{"compound": "barium silver indium fluoride BaAgInF₆", "space_group": "P312, #149", "method": "r2SCAN", "electrons per atom (filled shells, In 5p)": 0.5, "band centre from the valence band top (filled shells, In 5p) [eV]": -4.60, "electrons per atom (filled shells, F 2p)": 5.7, "band centre from the valence band top (filled shells, F 2p) [eV]": -3.57}
{"compound": "Ca-Pd-Zn-Al compound CaPd₄Zn₂Al", "space_group": "R3̄m, #166", "method": "r2SCAN", "electrons per atom (filled shells, Pd 4d)": 9.5, "band centre from the Fermi level (filled shells, Pd 4d) [eV]": -3.32, "electrons per atom (filled shells, Zn 3d)": 10, "band centre from the Fermi level (filled shells, Zn 3d) [eV]": -7.34, "electrons per atom (filled shells, Al 3p)": 2.4, "band centre from the Fermi level (filled shells, Al 3p) [eV]": -3.98}
{"compound": "ordered Hf₁.₅Zr₁.₅Sn", "space_group": "Pmmm, #47", "method": "r2SCAN", "electrons per atom (filled shells, Hf 5d)": 3.0, "band centre from the Fermi level (filled shells, Hf 5d) [eV]": -1.75, "electrons per atom (filled shells, Zr 4d)": 3.2, "band centre from the Fermi level (filled shells, Zr 4d) [eV]": -1.66, "electrons per atom (filled shells, Sn 5s)": 1.2, "band centre from the Fermi level (filled shells, Sn 5s) [eV]": -8.39}
{"compound": "BaSrMnWO₆", "space_group": "F4̄3m, #216", "method": "r²SCAN+U", "electrons per atom (filled shells, O 2p)": 5.1, "band centre from the valence band top (filled shells, O 2p) [eV]": -3.47}
{"compound": "LaBiO4", "space_group": "P21/c", "method": "r2SCAN", "electrons per atom (filled shells, La 5d)": 1.1, "band centre from the valence band top (filled shells, La 5d) [eV]": -1.94, "electrons per atom (filled shells, La 4f)": 0.2, "band centre from the valence band top (filled shells, La 4f) [eV]": -1.04, "electrons per atom (filled shells, Bi 6s)": 1.0, "band centre from the valence band top (filled shells, Bi 6s) [eV]": -8.44}
{"compound": "ordered Cs₀.₅Rb₀.₅InCl₄", "space_group": "I4̄, #82", "method": "r²SCAN+rVV10", "electrons per atom (filled shells, Cs 5p)": 6.0, "band centre from the valence band top (filled shells, Cs 5p) [eV]": -5.38, "electrons per atom (filled shells, Rb 4p)": 6.0, "band centre from the valence band top (filled shells, Rb 4p) [eV]": -8.10, "electrons per atom (filled shells, In 5s)": 0.8, "band centre from the valence band top (filled shells, In 5s) [eV]": -5.78}
{"compound": "cerium americium nitride CeAm₄N₅", "space_group": "R3̄m, #166", "method": "r2SCAN", "electrons per atom (filled shells, Ce 5d)": 1.7, "band centre from the Fermi level (filled shells, Ce 5d) [eV]": -2.81, "electrons per atom (filled shells, Ce 4f)": 0.9, "band centre from the Fermi level (filled shells, Ce 4f) [eV]": -1.66, "electrons per atom (filled shells, Am 6d)": 1.4, "band centre from the Fermi level (filled shells, Am 6d) [eV]": -2.60}
{"compound": "Ti₄Al₂CN", "space_group": "P3̄m1, #164", "method": "r2SCAN", "electrons per atom (filled shells, N 2p)": 4.1, "band centre from the Fermi level (filled shells, N 2p) [eV]": -5.47}
{"compound": "La2TiPdAs2O2", "space_group": "P-4m2", "method": "r2SCAN", "electrons per atom (filled shells, La 5d)": 1.4, "band centre from the valence band top (filled shells, La 5d) [eV]": -4.30, "electrons per atom (filled shells, La 4f)": 0.2, "band centre from the valence band top (filled shells, La 4f) [eV]": -3.45, "electrons per atom (filled shells, Ti 3d)": 2.8, "band centre from the valence band top (filled shells, Ti 3d) [eV]": -2.15}
{"compound": "scandium indium silicide Sc₅InSi₂", "space_group": "I4/mcm, #140", "method": "r2SCAN", "electrons per atom (filled shells, Sc 3d)": 1.8, "band centre from the Fermi level (filled shells, Sc 3d) [eV]": -1.68, "electrons per atom (filled shells, In 5s)": 1.3, "band centre from the Fermi level (filled shells, In 5s) [eV]": -6.03, "electrons per atom (filled shells, In 5p)": 3.1, "band centre from the Fermi level (filled shells, In 5p) [eV]": -1.81}
{"compound": "Sc-Zr-Ni compound ScZrNi₂", "space_group": "Amm2, #38", "method": "r2SCAN", "electrons per atom (filled shells, Sc 3d)": 1.9, "band centre from the Fermi level (filled shells, Sc 3d) [eV]": -2.04, "electrons per atom (filled shells, Zr 4d)": 3.2, "band centre from the Fermi level (filled shells, Zr 4d) [eV]": -2.29, "electrons per atom (filled shells, Ni 3d)": 8.8, "band centre from the Fermi level (filled shells, Ni 3d) [eV]": -2.21}
{"compound": "potassium phosphide K₃P", "space_group": "P6₃/mmc, #194", "method": "r²SCAN+rVV10", "electrons per atom (filled shells, K 3p)": 6.0, "band centre from the valence band top (filled shells, K 3p) [eV]": -14.75, "electrons per atom (filled shells, P 3p)": 4.8, "band centre from the valence band top (filled shells, P 3p) [eV]": -0.35}
{"compound": "Rb₂ThBr₂Cl₄", "space_group": "I4/mmm, #139", "method": "r²SCAN+rVV10", "electrons per atom (filled shells, Rb 4p)": 6.0, "band centre from the valence band top (filled shells, Rb 4p) [eV]": -9.09, "electrons per atom (filled shells, Th 6d)": 2.2, "electrons per atom (filled shells, Th 5f)": 0.7, "band centre from the valence band top (filled shells, Th 5f) [eV]": -0.82, "electrons per atom (filled shells, Br 4p)": 5.5}
{"compound": "cesium tin chloride Cs₆SnCl₈", "space_group": "R3̄, #148", "method": "r²SCAN+rVV10", "electrons per atom (filled shells, Cs 5p)": 6.0, "band centre from the valence band top (filled shells, Cs 5p) [eV]": -7.25, "electrons per atom (filled shells, Sn 5s)": 1.9, "band centre from the valence band top (filled shells, Sn 5s) [eV]": -4.29, "electrons per atom (filled shells, Sn 5p)": 1.3, "electrons per atom (filled shells, Cl 3p)": 5.7}
{"compound": "gold gallium germanide Au₅Ga₂Ge₂", "space_group": "C2/m, #12", "method": "r2SCAN", "electrons per atom (filled shells, Ge 4s)": 1.7, "band centre from the Fermi level (filled shells, Ge 4s) [eV]": -8.46, "electrons per atom (filled shells, Ge 4p)": 2.7, "band centre from the Fermi level (filled shells, Ge 4p) [eV]": -3.72}
{"compound": "Mg2Cu2Zn", "space_group": "Immm", "method": "r2SCAN", "electrons per atom (filled shells, Cu 3d)": 9.8, "band centre from the Fermi level (filled shells, Cu 3d) [eV]": -3.31, "electrons per atom (filled shells, Zn 3d)": 10, "band centre from the Fermi level (filled shells, Zn 3d) [eV]": -7.49}